TaFeB₂ [No. 62] by DFT-PBEsol -> conventional cell volume 151.0 Å³, number of formula units Z 4, volume per atom 9.438 Å³